DFT results

r2SCAN + spin-orbit coupling run on Fr2ZnFe(CN)6 (#225) finished: valence-band spin splitting = 0.00 meV, spin-splitting parameter α of the valence band = 0.00 eV Å, spin-splitting energy ΔE (CB) = 0.00 meV, spin-splitting parameter α of the conduction band = 0.00 eV Å
DFT-HSE06 run on Li4Tb3ErS8 (#166) (remark: 4f levels left out) finished: theoretical band-gap energy = 2.8 eV
DFT-r2SCAN run on TaNiPt (Ama2) finished: reflectivity (450 nm) = 55 %, reflectivity (550 nm) = 52 %, reflectivity (633 nm) = 50 %, reflectivity (650 nm) = 49 %
DFT-r2SCAN run on ordered ZnSe0.75S0.25 (#160) finished: ω_LO,max = 329 1/cm